Calculated properties

Task: estimate the r2SCAN+U result for Co2O(PO4) (C2/c).
Answer: average spin splitting in the highest 1 eV of occupied states 0.046 eV and average spin splitting in the lowest 1 eV of unoccupied states 0.050 eV